orthorhombic Sc<sub>2</sub>PSbO<sub>8</sub> (space group Cmmm, orthorhombic) by r2SCAN => formation energy from the elements -2.63 eV/atom